DFT results

1. hexagonal Hf3Al3C5 (P6_3/mmc), neutral Hf vacancy (V_Hf), under Hf-rich growth conditions, lattice site 4f (1/3, 2/3, 0.59): r2SCAN defect formation energy 5.8 eV
2. tetragonal CaSnSe2 (P4/nmm): r2SCAN+rVV10 energy above hull 40 meV/atom, cohesive energy 4.14 eV/atom, density 4.96 g/cm³, formation energy with spin-orbit coupling -1.361 eV/atom
3. cubic Hf3Sb (Pm-3m): PET-OMat-S (machine-learned potential) lowest optical phonon at the zone centre (negative if imaginary) 118.7 cm⁻¹
4. cubic ordered Mg0.125Zn0.875Se (F-43m): r2SCAN field gradient Vzz (Mg) 0.00 ×10²¹ V/m²
5. tetragonal Hf2PdSi2 (P4/mbm): PBEsol density of states within about 0.2 eV of the Fermi level 0.357 states/eV per atom
6. monoclinic C3H9ISn (P2_1/m): PET-OMAD-S+D3(BJ) (machine-learned potential) (remark: without LO-TO splitting) top optical phonon 3072 cm⁻¹
7. orthorhombic LaBiAl2O6 (Imm2): r2SCAN isochoric specific heat at 298 K 0.378 J/(g K)
8. Hg5BeSe2Te4 (P3m1): HSE06 (remark: doubtful: it includes the strain energy of another functional's geometry) energy of formation -0.3 eV per atom